{"formula": "SrV4O9", "sg": "P4/n", "xc": "r²SCAN+U", "conduction-band effective mass [mₑ]": 8.90}
{"formula": "BaPdO2", "sg": "Cmcm", "xc": "r²SCAN", "average Bader charge of Ba [e]": 1.55, "average Bader charge of Pd [e]": 0.74, "average Bader charge of O [e]": -1.14}
{"formula": "Cu5GeP", "sg": "P4/mmm", "xc": "r²SCAN", "N(EF) [per eV per atom]": 0.26}
{"formula": "BaSr4Nb5O15", "sg": "P4/mmm", "xc": "r²SCAN", "luminous transmittance T_lum for a 10 nm thin film [%]": 97, "bandwidth of hyperbolic dispersion [eV]": 0.00, "⟨ε2^inter⟩ (800–2500 nm)": 0.24}